{"formula": "Al2V2O7", "sg": "No. 15", "xc": "r2SCAN+U", "C11 [GPa]": 151, "C12 [GPa]": 112, "C13 [GPa]": 90.7, "C22 [GPa]": 254, "C23 [GPa]": 113, "C33 [GPa]": 268}
{"formula": "Cu2HgSiSe4", "sg": "No. 121", "xc": "r2SCAN meta-GGA", "C11 [GPa]": 90.1, "C12 [GPa]": 56.6, "C13 [GPa]": 56.0, "C33 [GPa]": 82.6, "C44 [GPa]": 35.0, "C66 [GPa]": 37.5}
{"formula": "Pt2PdGe", "sg": "No. 12", "xc": "r2SCAN meta-GGA", "C11 [GPa]": 239, "C12 [GPa]": 145, "C13 [GPa]": 178, "C22 [GPa]": 217, "C23 [GPa]": 180, "C33 [GPa]": 271}
{"formula": "Fe3NiIr2", "sg": "No. 65", "xc": "r2SCAN meta-GGA", "C11 [GPa]": 315, "C12 [GPa]": 147, "C13 [GPa]": 206, "C22 [GPa]": 311, "C23 [GPa]": 204, "C33 [GPa]": 319}
{"formula": "LiMgPdSn", "sg": "No. 216", "xc": "r2SCAN meta-GGA", "C11 [GPa]": 108, "C12 [GPa]": 70.5, "C44 [GPa]": 68.6}
{"formula": "Cu4Mo5O17", "sg": "P-1", "xc": "r2SCAN meta-GGA", "C44 [GPa]": 38.7, "C55 [GPa]": 31.1, "C66 [GPa]": 39.2, "C14 [GPa]": -3.4, "C15 [GPa]": -3.9, "C16 [GPa]": -6.1}
{"formula": "Dy2Zn(SO4)2(TeO3)2", "sg": "No. 2", "xc": "r2SCAN meta-GGA", "C44 [GPa]": 40.1, "C55 [GPa]": 41.1, "C66 [GPa]": 26.7, "C14 [GPa]": 7.6, "C15 [GPa]": -9.5, "C16 [GPa]": 17.1}
{"formula": "NbNiRhCu", "sg": "No. 119", "xc": "r2SCAN meta-GGA", "C11 [GPa]": 277, "C12 [GPa]": 193, "C13 [GPa]": 194, "C33 [GPa]": 317, "C44 [GPa]": 105, "C66 [GPa]": 139}
{"formula": "MgIn2SnAs4", "sg": "No. 121", "xc": "r2SCAN+rVV10", "C11 [GPa]": 80.2, "C12 [GPa]": 46.1, "C13 [GPa]": 46.4, "C33 [GPa]": 78.9, "C44 [GPa]": 36.3, "C66 [GPa]": 35.1}
{"formula": "Sc8As3PS4", "sg": "No. 166", "xc": "r2SCAN meta-GGA", "C11 [GPa]": 182, "C12 [GPa]": 48.9, "C13 [GPa]": 61.5, "C33 [GPa]": 165, "C44 [GPa]": 80.8, "C14 [GPa]": -18.2}
{"formula": "Sr3UO6", "sg": "P21/c", "xc": "r2SCAN meta-GGA", "C44 [GPa]": 49.6, "C55 [GPa]": 43.3, "C66 [GPa]": 42.4, "C15 [GPa]": -2.3, "C25 [GPa]": -11.3, "C35 [GPa]": 14.2}
{"formula": "CaIn3", "sg": "No. 194", "xc": "r2SCAN meta-GGA", "C11 [GPa]": 44.3, "C12 [GPa]": 44.5, "C13 [GPa]": 30.6, "C33 [GPa]": 80.6, "C44 [GPa]": 20.8}
{"formula": "PbCdF6", "sg": "No. 148", "xc": "r2SCAN meta-GGA", "C11 [GPa]": 29.4, "C12 [GPa]": 2.2, "C13 [GPa]": 20.1, "C33 [GPa]": 51.9, "C44 [GPa]": 27.7, "C14 [GPa]": -12.1}
{"formula": "NbCoB", "sg": "No. 189", "xc": "r2SCAN meta-GGA", "C11 [GPa]": 461, "C12 [GPa]": 129, "C13 [GPa]": 194, "C33 [GPa]": 420, "C44 [GPa]": 204}
{"formula": "PbUCl6", "sg": "No. 163", "xc": "r2SCAN+U", "C11 [GPa]": 22.0, "C12 [GPa]": 9.4, "C13 [GPa]": 13.7, "C33 [GPa]": 28.6, "C44 [GPa]": 13.1, "C15 [GPa]": 3.8}
{"formula": "Cr4Fe", "sg": "No. 12", "xc": "r2SCAN meta-GGA", "C44 [GPa]": 122, "C55 [GPa]": 122, "C66 [GPa]": 116, "C15 [GPa]": 3.5, "C25 [GPa]": -3.8, "C35 [GPa]": 5.2}